Calculated properties

crystal  space group  method  result
La₂NiAlO₆  P4/mmm, no. 123  PBE  unit cell volume (10 atoms) 111.8 Å³; volume per atom 11.18 Å³
C9H9ClCuN5  P-1  r²SCAN+rVV10  conventional cell volume 504.5 Å³; number of formula units Z 2
PbSb2O6-type SrSb₂O₆  -  PBEsol  unit cell volume 131.1 Å³; number of formula units Z 1; volume per atom 14.56 Å³
CdMgZnO₃  P1, no. 1  r2SCAN  cell volume V (Z = 2) 158.9 Å³; volume per atom 13.24 Å³
BiSnNb2S4  P21/c  r²SCAN+rVV10  unit-cell volume (32 atoms) 686.7 Å³
Ag5Zn2Al2  P-1  r2SCAN  unit-cell volume (9 atoms) 147.4 Å³
Al₃Ga₂AsSb₄  Cm, no. 8  PBEsol  unit-cell volume 554.5 Å³; number of atoms in the cell 20; volume per atom 27.73 Å³
Mn₃Pd₅CuPb  Pmm2, no. 25  r2SCAN  unit-cell volume (10 atoms) 156.4 Å³; volume per atom 15.64 Å³
LuAgMo₂O₈  P3̄m1, no. 164  HSE06  unit cell volume 202.7 Å³; number of formula units Z 1; volume per atom 16.89 Å³
CaAuCuSi₂  F222, no. 22  HSE06  unit cell volume (20 atoms) 352.5 Å³
Ca3V5O12  C2/c  r²SCAN+U  unit cell volume 1915 Å³; number of formula units Z 8
Fe6ZnSi  P4/mmm  rMS-RPBEl  cell volume (8 atoms) 92.55 Å³; volume per atom 11.57 Å³
Gd₂Rh₂CdSn₃  Cmcm, no. 63  PBE+U  unit-cell volume 739.5 Å³; number of formula units Z 4
MnCo₅Pt₄  C2/m, no. 12  r2SCAN  cell volume V 263.4 Å³; number of formula units Z 2
Sr₂ZnTeO₆  Fm3̄m, no. 225  PBEsol  volume of the conventional unit cell (Z = 4) 498.5 Å³
Al₂PAs  R3m, no. 160  SevenNet-l3i5 (machine-learned potential)  unit-cell volume (hexagonal axes) 264.1 Å³; number of atoms in the cell 12; volume per atom 22.01 Å³